Calculated properties

At the r2SCAN+rVV10 level, C6H9BBr3P in P21/c shows a calculated minimum direct energy gap of 4.09 eV.
According to r2SCAN+rVV10 with HSE06 band edges, a film of KF (100) on AlP (110) has a VBO (KF relative to AlP) of -4.80 eV and a CBO (KF relative to AlP) of 1.34 eV.
At the r²SCAN level, Mg2As2O5 in P-1 shows a stiffness matrix element C24 of -14.4 GPa, a stiffness matrix element C25 of 2.0 GPa, a stiffness matrix element C26 of -14.6 GPa, a stiffness matrix element C34 of -17.0 GPa, a stiffness matrix element C35 of 0.2 GPa and a stiffness matrix element C36 of 3.2 GPa.
At the HSE level, CsLiPaTe4 in P21/m shows a calculated band gap including spin-orbit coupling of 0.00 eV.
According to PBEsol+DMFT, Pt4CoRuCu8 in P2/m has a calculated electronic band gap of 0.0 eV.
At the r2SCAN, of the electrons alone, at long wavelengths level, Sr2Bi2ZnTi3O12 in Cm shows a refractive index (RI) of 2.191 and a birefringence Δn of 0.146.
At the r²SCAN level, Sr2MnO3Cl in P4/nmm shows a magnetisation μ0M of 0.42 T and a spin polarization P at the Fermi energy of 100 %.
At the r2SCAN+rVV10 and r2SCAN level, NaBr·2H2O in P21/c shows an electron Fröhlich parameter αe of 2.98, an electron polaron binding energy Ep of 114 meV, an electron polaron effective mass of 0.79 m_e and an average longitudinal optical (LO) phonon energy of 37 meV.
According to PBEsol+D3, Sb substituting for Ge in Si4C3Ge in Amm2 (1 in 4) has a DOS within ~0.4 eV of EF of 0.105 states/eV per atom.
At the HSE level, Mn6O7F5 in P1 shows a calculated electronic band gap of 2.0 eV.
According to r2SCAN linear response, Mn3Pd5 in Cmmm (transition: Curie) has a Weiss constant θ from linear-response Jij of -290 K and a linear-response magnon bandwidth W of 121 meV.
At the r2SCAN + spin-orbit coupling level, Ba2P7Cl in P21/m shows a SOC-induced valence-band spin splitting of 0.00 meV, a valence-band spin-splitting constant of 0.00 eV Å, a conduction-band spin splitting of 0.00 meV and a spin-splitting strength α in the conduction band of 0.00 eV Å.
At the r2SCAN + spin-orbit coupling level, ScHfCoSi2 in C2/m shows a Co orbital moment for magnetization along the b axis of 0.027 Bohr magnetons.
At the r2SCAN+rVV10 with HSE06 band edges level, a film of GdTaO4 (001) on ferroelectric orthorhombic HfO2 (210) (remark: 4f levels left out) shows a VBO (GdTaO4 relative to HfO2) of -0.895 eV and a CBO (GdTaO4 relative to HfO2) of -1.33 eV.
According to r²SCAN, the (010) Ag2CdSiSe3S surface in Pc has an E_vac − E_VBM of 5.8 eV.
According to GGA-PBEsol, Sr2LuSbO6 in C2/m (with the lattice vectors of Sr2LuBiO6) has a lowest zone-center optical phonon frequency (negative if imaginary) of 54.63 cm-1, a mean electronic dielectric constant ε∞ of 4.179 and a polarization-averaged long-wavelength refractive index of 2.044.
According to r2SCAN+rVV10, Rb2S3 in Cmc21 has a polar double-well depth (upper bound) of 102 meV per atom and an E_nonpolar − E_polar of 268 meV per atom.
At the HSE level, Rb2AgVTe4 in Fddd shows a calculated minimum direct energy gap of 1.57 eV and a calculated band gap including spin-orbit coupling of 1.32 eV.
At the r2SCAN+rVV10 level, Cs2SeS4 in C2/m shows a dNN(S–S) of 2.05 Å, a minimum selenium–sulfur bond distance d_min of 2.57 Å and a minimum cesium–sulfur bond distance d_min of 3.54 Å.
At the r²SCAN level, Ba2Pd4In3Sb in P-4m2 shows a barium 5d density of states at the Fermi energy per eV per barium atom of 0.41, a palladium 4d density of states at the Fermi energy per eV per palladium atom of 0.19, an indium 5s density of states at the Fermi energy per eV per indium atom of 0.087, an indium 5p density of states at the Fermi energy per eV per indium atom of 0.54, an antimony 5s density of states at the Fermi energy per eV per antimony atom of 0.041 and an antimony 5p density of states at the Fermi energy per eV per antimony atom of 0.39.
According to r²SCAN, Zr4PdAu in Cmmm has a mean atoms-in-molecules (AIM) charge on Pd of -1.34 e and a mean atoms-in-molecules (AIM) charge on Au of -1.57 e.
At the GGA-PBEsol level, YTaGe in P4/nmm (with the lattice vectors of YZrGe) shows an e-ph resistivity at room temperature (I ∥ ab) of 61.29 μΩ·cm, a phonon resistivity ρph parallel to c at room temperature of 126.7 μΩ·cm, an e-ph coupling constant of 0.449 and an electron mean free path (EMFP) at room temperature of 2.775 nm.
According to r²SCAN, holes trapped by the film itself in non-crystalline tungsten-oxygen (25 at.% W and 75 at.% O) (average over sites) (remark: the same calculation in HSE06 failed its lab check; a learned potential made the glass) has a (2+/1+) CTL above the VBM of 1.03 eV, a (1+/0) CTL above the VBM of 0.24 eV and a (2+/0) CTL above the VBM of 0.64 eV.
At the r2SCAN+rVV10 level, Li2HgGa2Cl6 in P-1 shows a me* of 1.00 m_e.
According to r2SCAN+SOC, ordered YHf0.75Zr0.25Sb in C2/m has a DOS within ~0.4 eV of EF of 0.892 states/eV per atom.
At the HSE level, interstitial lanthanum (La(i)) in orthorhombic LaTaO4 (remark: The perfect crystal gains by a distortion that a defect or a carrier set off in another calculation, so it is probably unstable at 0 K, and these numbers are for the undistorted form) shows a (3+/2+) CTL above the VBM of 4.52 eV and a (3+/2+) CTL below the CBM of 0.44 eV.
At the r²SCAN level, LaAg3Sn2 in C2/m shows a principal EFG component Vzz at the La site of -3.30 ×10²¹ V/m², a η of the EFG at La of 0.77, a La NQCC (absolute value) of 16.5 MHz and a highest La NQR frequency of 3.30 MHz.
According to r2SCAN+U, Bi3WO7 in C2 has a minimum tungsten–oxygen bond distance d_min of 1.81 Å and a minimum bismuth–oxygen bond distance d_min of 2.18 Å.
At the r²SCAN level, Ag2CdSiSeS3 in Cm shows a phonon contribution to the Helmholtz free energy (T = 50 K) of 34 meV per atom, a phonon contribution to the Helmholtz free energy (T = 100 K) of 28 meV per atom, a phonon contribution to the Helmholtz free energy (T = 200 K) of 4 meV per atom, a phonon contribution to the Helmholtz free energy (T = 298 K) of -29 meV per atom, a phonon contribution to the Helmholtz free energy (T = 600 K) of -173 meV per atom and a phonon contribution to the Helmholtz free energy (T = 1000 K) of -422 meV per atom.
According to r2SCAN+rVV10 and r2SCAN, LaAlTe2 in Pm has a stiffness matrix element C11 of 77.5 GPa, a stiffness matrix element C12 of 39.2 GPa, a stiffness matrix element C13 of 32.8 GPa, a stiffness matrix element C22 of 91.2 GPa, a stiffness matrix element C23 of 31.2 GPa and a stiffness matrix element C33 of 106 GPa.
At the r²SCAN level, ordered Zn0.25Cd0.75S0.5Te0.5 in Cm (remark: without LO-TO splitting) shows a top zone-centre optical mode of 296 cm-1.
According to HSE, CaAg2CrF8 in P2/m has a size of the largest magnetic moment inside any chromium atomic sphere of 2.42 Bohr magnetons, a size of the largest magnetic moment inside any silver atomic sphere of 0.33 Bohr magnetons and a size of the largest magnetic moment inside any fluorine atomic sphere of 0.11 Bohr magnetons.